[MACE-MPA-0+D3(BJ) (machine-learned potential)] beta-Ga2O3: unit-cell volume = 214.4 Å³, number of formula units Z = 4, volume per atom = 10.72 Å³
[PET-OMat-S (machine-learned potential)] Au3PdSn4 [P2/m]: unit cell volume (8 atoms) = 184.4 Å³